Calculated properties

## HfKH2Cl8 in #2
r2SCAN+rVV10 results
magnetisation μ0M: 0.037 T

## Pu2InKCl8 in #10
r2SCAN+rVV10 results
magnetisation μ0M: 0.35 T

## GaZnNi6 in #123
DFT-r2SCAN results
magnetisation μ0M: 0.32 T
spin polarization P at the Fermi energy: -59 %

## FeCuF6 in #225
r2SCAN+U results
magnetisation μ0M: 0.32 T

## Ti2V11 in R-3m
DFT-r2SCAN results
magnetisation μ0M: 0.093 T
spin polarization P at the Fermi energy: -6 %

## Al2Eu2CaGe4 in #12
DFT-r2SCAN results
magnetisation μ0M: 0.80 T
spin polarization P at the Fermi energy: 80 %

## SnRh2 in #62
DFT-r2SCAN results
magnetisation μ0M: 0.080 T
spin polarization P at the Fermi energy: 25 %

## Ti12SnSb3 in Pmmm
DFT-r2SCAN results
magnetisation μ0M: 0.44 T
spin polarization P at the Fermi energy: -24 %